Simulation summary

Sc3Si5 (space group P-62m); r2SCAN; C11: 204 GPa; C12: 49.4 GPa; C13: 55.8 GPa; C33: 185 GPa; C44: 86.3 GPa